First-principles data

## YbNiB4 in Pbam
r2SCAN meta-GGA results
states at the Fermi level per eV per atom of its element (Yb 5d): 0.15
states at the Fermi level per eV per atom of its element (Yb 4f): 0.91
states at the Fermi level per eV per atom of its element (Ni 3d): 0.43
states at the Fermi level per eV per atom of its element (B 2p): 0.12